Calculated properties

At the DFT (r2SCAN) level, CeAlGe (I41md) shows a volume of the conventional unit cell of 271.4 Å³ and a number of atoms in the cell of 12.
According to SG4, Ba2BiI (R-3m) has a volume of the unit cell (hexagonal axes) of 537.6 Å³ and a number of atoms in the cell of 12.